r2SCAN+rVV10 with HSE06 band edges predicts that a NaCl-type KH(100)/hexagonal MoSe₂(0001) heterostructure has a band offset VBM(KH) − VBM(MoSe₂) of 0.152 eV and a band offset CBM(KH) − CBM(MoSe₂) of 3.26 eV.
DFT-r2SCAN gives Sr6SiO8 (Fm-3m) a static dielectric constant κ of 16.1.
r2SCAN+rVV10 shifted to the HSE06 gap predicts that LiSr2InBr6 (R3) has a refractive index at 589 nm (E ⊥ c) of 1.92 and a c-axis refractive index at 589 nm of 1.91.
DFT-r2SCAN gives ZnSe a bandgap pressure coefficient αP of 65.9 meV/GPa, a calculated bandgap volume deformation potential αV of -4.29 eV, a calculated logarithmic volume derivative of the minimum direct bandgap of -4.29 eV and an inverse volume compressibility of 65.2 GPa. Measurements on it find a pressure slope of the gap of 71.7 meV/GPa (direct gap, linear coefficient of quadratic fit) and a bulk modulus of 60 GPa (cubic ZnS type, mean cation polyhedral modulus, equals crystal's by symmetry).
DFT (LDA) predicts that TiGe (P4/mmm, no. 123) has a density of states within about 0.2 eV of the Fermi energy of 0.574 states/eV per atom and a Fermi velocity averaged over the Fermi surface of 4.283 10⁵ m/s.
DFT-r2SCAN gives Heusler Ni₂ZrAl a phonon energy ħω below which 50% of the resistivity ρ(77 K) arises of 7.4 meV.
DFT-r2SCAN predicts that Nb3Pt on 6H-SiC(000-1) has an interface energy per unit area of 1.57 J m⁻².
r2SCAN+U+rVV10 predicts that Cs₂PbCrCl₆ (I4/m, no. 87) has an electron DOS effective mass of 8.1 mₑ, a NC (300 K) of 5.7e+20 cm⁻³, an energy of the next same-spin conduction band above the lowest conduction band of 1.30 eV, a mh* of 3.2 mₑ, a valence-band density-of-states effective mass of 3.0 mₑ and a Nv at 300 K of 1.3e+20 cm⁻³.
r2SCAN and r2SCAN+rVV10 predicts that SnHPO₃ (Cc, no. 9) (remark: signs depend on the cell's orientation) has an electronic contribution to the Pockels coefficient r53 of 0.53 pm/V, an electronic contribution to the Pockels coefficient r33 of -0.55 pm/V, an electronic contribution to the Pockels coefficient r51 of 0.36 pm/V, an electronic contribution to the Pockels coefficient r31 of 0.57 pm/V, an electronic contribution to the Pockels coefficient r11 of -0.66 pm/V and an electronic contribution to the Pockels coefficient r13 of 0.39 pm/V.
SevenNet-l3i5 (machine-learned potential) predicts that KRbNaHoF₆ (P4/nmm, no. 129) has a B0 of 31 GPa.
Ziman's formula (on r2SCAN's electron-phonon coupling, with PBEsol's spin-orbit correction) gives Ir₂B (P6₃/mmc, no. 194) a relative increase in electron-phonon resistivity with temperature at 300 K in r²SCAN (spin-orbit correction included, if any) of 0.366 % per K.
r2SCAN with spin–orbit coupling predicts that C5H8F4N2O (C2/c) has a spin splitting ΔEVB of 0.00 meV, an α (VB spin splitting) of 0.00 eV Å, a spin splitting ΔCB of 0.00 meV and a CB spin-splitting coefficient α of 0.00 eV Å.
r2SCAN with HSE06 band edges gives a hydrogen interstitial in CaSn(BO₃)₂ (R-3, no. 148) (in the growth that favours it most) a defect formation energy ΔHD,q (q = +1, EF = EV) of -1.86 eV, a defect formation energy ΔHD,q (q = 0, EF = EV) of 2.87 eV and a defect formation energy ΔHD,q (q = -1, EF = EV) of 6.40 eV.
r2SCAN+rVV10 predicts that GaSiTe (R-3m, no. 166) has a B0 of 35 GPa.
r2SCAN with HSE06 band edges gives a samarium substitutional on strontium in SrB₂O₄ (Pbcn, no. 60) a ZPL (h⁺ capture at q = 0) of 5.51 eV, a reorganization energy for hole capture by the q = 0 defect of 2.52 eV, an avg. phonon energy (h⁺ capture at q = 0) of 93 meV, a lower bound on the HR factor for hole capture at charge 0 of 27.0, a classical NMP hole-capture barrier (initial charge state 0) of 0.89 eV and a luminescence band maximum for radiative capture of a hole by the defect with charge 0 of 2.99 eV.
DFT-r2SCAN gives MgAlF₅ (C2/c, no. 15) an optical permittivity ε_opt of 1.92, a wavenumber of the lowest optical phonon at the Γ point of 60 1/cm and a frequency of the highest optical mode at the Γ point (LO–TO splitting included) of 846 1/cm.
r2SCAN with spin–orbit coupling gives LiZrO(PO₄) (C2/c, no. 15) a spin splitting ΔEVB of 0.00 meV, an α (VB spin splitting) of 0.00 eV Å, a spin splitting ΔCB of 0.00 meV and a CB spin-splitting coefficient α of 0.00 eV Å.
an estimate of Ce³⁺'s light (r2SCAN+U ΔSCF and a learned potential's force constants) gives LiBa₄Lu₃H₆O₆ (Im-3m, no. 229) an estimated Ce³⁺ Stokes shift of 0.47 eV and an est. emission FWHM per band (Ce³⁺ doublet, 300 K) of 315 meV.
WC predicts that Co₂Al₂SiGe (P4/nmm, no. 129) (2 + 2 superlattice) has a calculated electronic band gap of 0.00 eV.
DFT-r2SCAN predicts that BaMg₄In₈ (I4/mmm, no. 139) has an electron-phonon coupling strength of 0.59, a relative contribution of the three lowest phonon branches to λ of 18 %, a superconducting transition temperature of 1.3 K, a superconducting Tc from anisotropic theory of 1.3 K, a McMillan superconducting critical temperature of 1.4 K and a Tc (Allen-Dynes) of 1.5 K.
DFT-r2SCAN predicts that NaLiCuOF₂ (I4/mmm, no. 139) has a largest atomic magnetic moment of 0.57 Bohr magnetons, a saturation magnetization of 0.00 T and a magnetic energy difference ΔE = E_other − EFM (lowest-energy other order) of -129 meV per magnetic atom.
DFT-r2SCAN gives Mg2Cu3Al (P63/mmc) a wavelength of the reflectance dip of 660 nm and a reflectance at the dip of 64 %.
DFT-r2SCAN predicts that Y₂IrZn (P2₁/m, no. 11) has a C46 of -0.1 GPa.
DFT-r2SCAN gives Mn4Ir2Si (Pmmm) a magnetic moment per atom of 0.00 μB per atom.